Calculated properties

1. rhombohedral Tl<sub>2</sub>PtNp<sub>3</sub>O<sub>12</sub> in #166: r2SCAN hole effective mass in the ab plane 1.8 m₀, hole effective mass along the c axis 3.1 m₀